- Sr3Al2As3P in No. 5, -2.4% [100] uniaxial strain: r2SCANh calculated lowest direct bandgap 2.099 eV
- BaMgS2, (001) film, about 9 Å thick (on the ordered crystal's own axes): HISS calculated lowest direct bandgap 3.543 eV
- SrHfN2 in No. 129, in the unit cell of BaHfN2: optB88-vdW calculated lowest direct bandgap 1.645 eV
- C5H5BO4 in P21/c: vdW-DF calculated lowest direct bandgap 2.549 eV
- Ge2Bi2Te5 in No. 8, (100) biaxial strain, ε_∥ = +1.6%, ε_⊥ = 0: DFT-HSE06 calculated lowest direct bandgap 0.567 eV, E(ε) − E(0) 4.338 meV/atom, average of the two in-plane principal stresses (tension taken as positive) 1.297 GPa
- Ga6P2As3Sb in No. 115, (001) biaxial strain, ε = +1%: B3PW91 calculated lowest direct bandgap 1.501 eV
- GaN in No. 136, external pressure of 12 GPa: DFT-HSE06 calculated lowest direct bandgap 3.582 eV [measured: GaN (hexagonal, P63mc) at ambient pressure: band gap 3.5 eV (0 K)]
- InAl4Sb5 in No. 44, (001) biaxial strain, ε = +1.5%: r2SCANh calculated lowest direct bandgap 1.761 eV
- LuBiO4 in No. 15: M06-SX calculated lowest direct bandgap 2.807 eV
- t-ZrO2, +2% [100] uniaxial strain: DFT-PBEsol calculated lowest direct bandgap 4.013 eV [measured: ZrO2 (tetragonal, P42/nmc): smallest direct gap 5.87 eV (film, nanostructure, 5 nm layers in Al2O3 nanolaminate, Al2O3 absorption subtracted, optical transmission and reflection)]
- CdIn2SiO6 in No. 148: DFT-HSE06 calculated lowest direct bandgap 2.997 eV
- HfSeH2 in R-3m: HSE12s+SOC calculated lowest direct bandgap 1.605 eV, hole effective mass (harmonic mean over directions) 0.508 m_e